{"compound": "Hf3V3BeGe2", "space_group": "P-62m", "method": "GGA-PBEsol", "shear modulus [GPa]": 102, "elastic modulus [GPa]": 252}
{"compound": "Ce4CNCl2", "space_group": "P2/m, No. 10", "method": "r²SCAN", "formation energy [eV atom⁻¹]": -1.54}
{"compound": "Ga3PdSr", "space_group": "Cmcm, No. 63", "method": "r²SCAN", "bulk modulus B [GPa]": 75}
{"compound": "AlCoFeMn", "space_group": "F-43m, No. 216", "method": "r²SCAN", "DOS(EF) [per eV per atom]": 0.59}